Calculated properties

r2SCAN+U predicts that CsCrPuO₆ (Imma, orthorhombic) has a spin polarisation of the current of 100 %.
r2SCAN+rVV10 predicts that Ar(111) on top of Ag₃PS₄(010) has an ideal work of separation of 0.138 J m-2, a shortest interatomic distance across the interface of 3.71 Å and an interfacial dipole shift of -0.169 eV.